{"compound": "Ga₃BP₃Sb", "space_group": "Amm2", "method": "r2SCAN+D3(BJ)", "volume of the unit cell (16 atoms) [Å³]": 311.5, "volume per atom [Å³]": 19.47}
{"compound": "Li₆TbCd", "space_group": "P4/nmm", "method": "r2SCAN", "volume of the unit cell [Å³]": 353.0, "number of atoms in the cell": 16, "volume per atom [Å³]": 22.06}